| crystal | space group | functional | rigidity modulus [GPa] | E-modulus [GPa] | transverse contraction ratio | calculated density [g/cc] | incompressibility K [GPa] | universal anisotropy index (5G_V/GR + KV/KR − 6) |
|---|---|---|---|---|---|---|---|---|
| Mg₂AlVO₆ | No. 146 | r2SCAN meta-GGA | 84.8 | 218 | 0.28 | 3.91 | 166 | 1.3 |
| LiEuO2 | Pnma | r2SCAN meta-GGA | 47.9 | 125 | 0.31 | 6.04 | 110 | 0.46 |